{"formula": "Cs2CeAg2S4", "sg": "C2/m", "xc": "r²SCAN+rVV10 shifted to the HSE06 gap", "calculated blueshift of the absorption onset from the bandgap [eV]": 0.29, "direct absorption onset at α = 10 μm⁻¹ [eV]": 2.29, "direct-transition absorption coefficient α(589 nm) [per μm]": 5.2, "theoretical maximum power conversion efficiency of a 0.5 μm thick solar cell from direct absorption [%]": 19.8}